Compound	Space group	Functional	Result
In3AlN3P	P3m1, trigonal	GGA-PBEsol	unit cell volume (8 atoms) 131.9 Å³; volume per atom 16.49 Å³
Chevrel-phase CeMo6Se8	-	r²SCAN	unit cell volume (hexagonal axes) 949.9 Å³; number of atoms in the cell 45
Sn2Ge4Si3C3	P1, triclinic	r²SCAN	unit cell volume 217.1 Å³; number of formula units Z 1
Cs2InAlTe4	C2	r2SCAN+rVV10	unit cell volume (16 atoms) 664.3 Å³
SnPb3Ge8	Cm	MACE-MPA-0 (machine-learned potential)	unit cell volume (Z = 2) 679.7 Å³
TiAuAlGa	Pmmm, orthorhombic	r²SCAN	unit cell volume (Z = 1) 63.06 Å³; volume per atom 15.77 Å³
CuAsBr4	C2/m, monoclinic	PBE+D3	unit cell volume (12 atoms) 318.6 Å³
thallium bismuth disulfide	R-3m, rhombohedral	PBE+D3	unit cell volume (hexagonal axes, Z = 3) 320.0 Å³
potassium peroxodicarbonate	R-3c, rhombohedral	SevenNet-l3i5 (machine-learned potential)	unit cell volume (hexagonal axes, Z = 6) 573.6 Å³
HfZr2TiO8	Cmm2, orthorhombic	GGA-PBEsol	unit cell volume 288.5 Å³; number of formula units Z 2
Sn4Ge2PbSi	Pm, monoclinic	GGA-PBEsol	unit cell volume 241.6 Å³; number of atoms in the cell 8; volume per atom 30.20 Å³
MgNiPt2B	P-62m, hexagonal	r²SCAN	unit cell volume 196.2 Å³; number of atoms in the cell 15
WMo3	Cmmm, orthorhombic	LDA	unit cell volume 120.9 Å³; number of formula units Z 2
AlScN2	P3m1, trigonal	GGA-PBEsol	unit cell volume 116.9 Å³; number of atoms in the cell 12
BaTl2Pb4	C2/m, monoclinic	r²SCAN	unit cell volume 470.8 Å³; number of atoms in the cell 14; volume per atom 33.63 Å³
CuGa2RhS5	P1, triclinic	r2SCAN+rVV10	unit cell volume (45 atoms) 852.8 Å³